Computed values

| Compound | Symmetry | Method | Remark | Result | expt. |
|---|---|---|---|---|---|
| NaBaTiNbO6 | F-43m | DFT (r2SCAN) | - | E_above_hull 25 meV atom⁻¹; atomization energy per atom 6.18 eV per atom; ρ 5.27 g/cc | - |
| Tb2Sn2O7 | Fd-3m | DFT (r2SCAN) | 4f levels left out | E_above_hull 0.0 meV atom⁻¹; ρ 7.84 g/cc; formation energy per atom including spin-orbit coupling -2.852 eV per atom | - |
| FrPH2 | Pmmn | r2SCAN+rVV10 | - | E_above_hull 0.0 meV atom⁻¹; ρ 3.93 g/cc; formation energy per atom including spin-orbit coupling -0.339 eV per atom | - |
| CaCd2Sb2 | P-3m1 | r2SCAN+rVV10 | - | E_above_hull 0.0 meV atom⁻¹; atomization energy per atom 2.67 eV per atom; ρ 5.94 g/cc; formation energy per atom including spin-orbit coupling -0.578 eV per atom | - |
| Ag2AsPSe4 | P1 | r2SCAN+rVV10 | - | E_above_hull 87 meV atom⁻¹; atomization energy per atom 3.03 eV per atom; ρ 5.17 g/cc | - |
| NaMgScF6 | P-31c | DFT (r2SCAN) | - | E_above_hull 37 meV atom⁻¹; atomization energy per atom 5.16 eV per atom; ρ 2.92 g/cc | - |
| Y2CrS4 | Pca21 | DFT (r2SCAN) | - | E_above_hull 28 meV atom⁻¹; atomization energy per atom 5.31 eV per atom; ρ 3.98 g/cc | Y2CrS4 (orthorhombic): density = 4.03 g/cm³ (X-ray density) |
| MnIn2F8 | C2/m | r2SCAN+U | - | E_above_hull 21 meV atom⁻¹; ρ 4.90 g/cc | - |
| YScSe3 | C2/m | r2SCAN+rVV10 | - | E_above_hull 25 meV atom⁻¹; atomization energy per atom 5.39 eV per atom; ρ 4.76 g/cc | - |
| CdZnCl4 | C2/m | r2SCAN+rVV10 | - | E_above_hull 22 meV atom⁻¹; atomization energy per atom 2.78 eV per atom; ρ 3.87 g/cc | - |
| CdThMo3O12 | P63/m | DFT (r2SCAN) | - | E_above_hull 0.0 meV atom⁻¹; atomization energy per atom 5.85 eV per atom; ρ 5.14 g/cc; formation energy per atom including spin-orbit coupling -2.433 eV per atom | - |
| NaUICl4 | C2/m | r2SCAN+U | - | E_above_hull 41 meV atom⁻¹; ρ 3.30 g/cc | - |